DFT results

crystal, space group, method, remark, result
hexagonal SnV₄N₂Se, "P6̄m2, #187", DFT-PBEsol, another spin order may be lower, total magnetic moment per formula unit 0.52 μB
orthorhombic CoErSi₂, "Cmcm, #63", DFT-PBEsol, other calculations of this phase find no net moment, total magnetic moment 2.65 μB/formula unit
tetragonal Zn₄Se₃Br₂, "I4̄m2, #119", r²SCAN+rVV10, -, total magnetic moment per formula unit 0.00 μB
orthorhombic Th₂SrRaO₆, "Pmc2₁, #26", DFT-r2SCAN, -, total spin moment 0.00 μB per formula unit
orthorhombic CoLa₂O₄, -, DFT-HSE06, -, total magnetic moment 0.00 μB per formula unit
tetragonal HfCu₂Tl₂Te₄, "P4₂/mcm, #132", r²SCAN+rVV10, -, magnetic moment 0.00 μB per formula unit
D03-ordered AlFe₃, -, revPBE, -, total magnetic moment per formula unit 6.13 μB
tetragonal CuSr₂Ge₂O₇, "P4̄2₁m, #113", DFT-r2SCAN, -, magnetic moment per formula unit 0.00 μB
rhombohedral RhSc₃S₆, "R3, #146", r²SCAN+rVV10, -, magnetic moment per formula unit 0.00 μB
trigonal ZrLi₂As₂, "P3̄m1, #164", DFT-r2SCAN, -, net moment 0.00 μB per formula unit
cubic ZnHf, "Pm3̄m, #221", r²SCAN+rVV10, -, net moment per formula unit 0.00 μB
monoclinic Ga₂SrGe₂O₈, "P2₁/c, #14", DFT-HSE06, -, total spin moment per formula unit 0.00 μB
Eu5ZrSn4O15, R-3m, PBE+U, another spin order may be lower, net magnetic moment 35.0 μB/formula unit
tetragonal MoW₂O₆, "P4₂/mnm, #136", r²SCAN+U, -, net moment 6.00 μB per formula unit
PmHg6Zn, Fm-3m, DFT-r2SCAN, 4f moments left out; the magnetic order is undecided, total spin moment 0.6 μB/formula unit
trigonal SrGe₄, "P3̄m1, #164", r²SCAN+rVV10, -, magnetic moment 0.00 μB/formula unit
orthorhombic VRbO₃, "Pbcm, #57", DFT-r2SCAN, -, total spin moment per formula unit 0.00 μB
monoclinic MoNbSi₄P₈, "Pm, #6", r²SCAN+D4, -, total magnetic moment 0.00 μB per formula unit
LiNiSnO4, Imma, r²SCAN+U, -, net moment 1.00 μB per formula unit
Ti3NbO8, P2/m, DFT-r2SCAN, the magnetic order is undecided, total magnetic moment 0.51 μB per formula unit
PtAg2Se, Cmcm, DFT-r2SCAN, -, magnetic moment 0.00 μB/formula unit
triclinic MnCuO₃, "P1̄, #2", r²SCAN+rVV10, -, total magnetic moment 2.0 μB/formula unit
EuAsO4, I41/amd, DFT-PBE, -, total magnetic moment per formula unit 6.0 μB
tetragonal AlZnMgCuSe₄, "I4̄, #82", DFT-r2SCAN, -, net moment 0.00 μB per formula unit